crystal, symmetry, case, method, remark, result, expt.
tetragonal DyS2 (dysprosium sulfide), "P4/nmm, no. 129", -, r2SCAN, -, shear modulus G 49.0 GPa; modulus of elasticity 126 GPa; Poisson's ratio 0.29; crystal density 6.40 g/cc; bulk modulus 99.9 GPa; universal anisotropic index 0.33, DyS2 (tetragonal): density = 6.48 g/cm³
orthorhombic W2RuNi intermetallic, "Pmm2, no. 25", +1% uniaxial strain along [001], HSE06, -, wavenumber of the lowest-lying optical phonon at the Brillouin zone centre (negative if imaginary) 46.76 cm⁻¹, -
monoclinic CdSbI, "P21/m, no. 11", -, r2SCAN+D3(BJ), -, cell volume per atom 38.5 Å³/atom, -
orthorhombic RbPaPuO6 (rubidium protactinium plutonium oxide), "Imma, no. 74", -, r2SCAN, -, magnitude of the Pu spin magnetic moment with spin-orbit coupling 1.88 μB, -
V13Mo3, Amm2, -, r2SCAN, -, spectral width of the hyperbolic regime 0.00 eV; mean imaginary part of the interband dielectric function from 800 to 2500 nm 30, -
P4/nmm BaHBr(101) on R3m BaTiO3(11-20), -, -, r2SCAN+rVV10, -, work of separation W_sep 0.799 J/m2; shortest interfacial contact distance 2.57 Å; interfacial dipole shift 0.605 eV, -
(21-30) trigonal BaBAsO5 surface, "P3121, no. 152", "outermost layer O (out of BO2), subsurface O (out of BO2), BaAsO (out of Ba2BAs2O), O, O, BaAs (out of BaAsO), BO (out of BO2), O, O, O, 2 O, BO2, BaBAsO (out of Ba2BAs2O), O, O, BaAs (out of BaAsO) and BO2, from the bulk band edges", r2SCAN, -, surface ionization potential 7.27 eV, -
monoclinic Ti6C3S2, "C2/m, no. 12", +2% biaxial strain in the (100) plane, HSE06, -, cell volume per atom 13.3 Å³/atom, -
CdZn3TeS3, Amm2, -, Stillinger-Weber (force field), -, cell volume per atom 23.1 Å³/atom, -
(010) orthorhombic Na5C4S2 surface, "Cmcm, no. 63", another cut, r2SCAN, -, surface energy γ 0.33 J/m2, -
tetragonal VMo2B2 (vanadium molybdenum boride), "P4/mbm, no. 127", -, r2SCAN, -, shear modulus G 208 GPa; modulus of elasticity 508 GPa; Poisson's ratio 0.22; crystal density 8.14 g/cc; bulk modulus 306 GPa; universal anisotropic index 0.03, -
monoclinic Pb3SnSe2S2, "C2/m, no. 12", -, r2SCAN+rVV10, doubtful: the gap is so narrow that the bands may be inverted, hole effective mass (harmonic mean over directions) 0.092 m₀, -
Sc4CoAl3, P4/mmm, -, r2SCAN, -, n(Sc 3d) per atom summed over filled states 2.0; centre of gravity of the occupied Sc 3d states with respect to the Fermi energy -1.80 eV; n(Co 3d) per atom summed over filled states 7.8; centre of gravity of the occupied Co 3d states with respect to the Fermi energy -2.15 eV; n(Al 3p) per atom summed over filled states 2.4; centre of gravity of the occupied Al 3p states with respect to the Fermi energy -2.55 eV, -
tetragonal Cs2CuF6 (cesium copper fluoride), "I4/mmm, no. 139", -, r2SCAN, -, m_e* 7.90 m₀, -
tetragonal ordered AgI0.5Br0.5, "I-42d, no. 122", -, r2SCAN+rVV10, -, V_zz(Br) 2.59 ×10²¹ V/m²; η of the EFG at Br 0.00; abs(C_Q) for Br 19.3 MHz; max. NQR freq. (Br) 9.67 MHz, -
Mg4TeSe3, R3m, holes, r2SCAN+SOC, -, Seebeck coefficient S at T = 900 K and doping concentration 1e+18 cm⁻³ 556 μV/K; Seebeck coefficient S at T = 900 K and doping concentration 1e+19 cm⁻³ 358 μV/K; Seebeck coefficient S at T = 900 K and doping concentration 1e+20 cm⁻³ 166 μV/K; Seebeck coefficient S at T = 900 K and doping concentration 1e+21 cm⁻³ 70 μV/K, -
cubic Mn, "Im-3m, no. 229", -, r2SCAN, -, shear modulus G 54.4 GPa; modulus of elasticity 133 GPa; Poisson's ratio 0.22; crystal density 6.10 g/cc; universal anisotropic index 2.1, "density = 6.28 g/cm³ (δ); Mn (A12, I-43m): Poisson's ratio = 0.236; Mn (I-43m): Young's modulus = 197.7 GPa (polycrystal, 298 K); Mn (α, complex cubic, I-43m): shear modulus = 77.6 GPa"
"titanium disilicide (010) [Cmcm]/cubic Ca3SnO(110) junction, fit 2", -, -, r2SCAN+rVV10, -, shortest interfacial contact distance 2.77 Å; interfacial dipole shift 2.89 eV, -
monoclinic Sr2VN3 (strontium vanadium nitride), "C2/c, no. 15", -, r2SCAN, -, Fröhlich α (electrons) 1.91; polaronic binding energy of a conduction electron 99 meV; electron-polaron mass m_pol 1.3 m₀; hole Fröhlich coupling constant 2.55; E_bind of the hole polaron 132 meV; polaronic hole mass 2.8 m₀, -
Cs4Mg3H10, Cmce, "Sc on Mg's site, site 8f at 0 0.12 0.84", HSE06, -, E(+/0) - E_VBM 2.91 eV; E_CBM - E(+/0) 1.36 eV, -
amorphous Ta0.55Al0.45O2.05, -, -, r2SCAN+rVV10, a learned potential made the glass, volumetric mass density 6.19 g/cc, -
SrLa3O4Se3, Amm2, -, r2SCAN, -, "CIELAB lightness 63; CIELAB a* (+ red, − green) -2; colour coordinate b* 7; CIELAB chroma 7", -
monoclinic Pb4La3BiO14 (lead lanthanum bismuth oxide), "C2, no. 5", -, r2SCAN, -, n(Pb 6s) per atom summed over filled states 0.9; occupied Pb 6s band center relative to the valence band maximum -6.77 eV; n(Pb 6p) per atom summed over filled states 0.9; occupied Pb 6p band center relative to the valence band maximum -3.20 eV; n(La 5d) per atom summed over filled states 1.1; occupied La 5d band center relative to the valence band maximum -2.22 eV, -
tetragonal Mg2Ir5AlP2 (magnesium iridium aluminum phosphide), "P4/mbm, no. 127", -, r2SCAN, -, "CIELAB lightness 79; CIELAB a* (+ red, − green) -1; colour coordinate b* 7; CIELAB chroma 7", -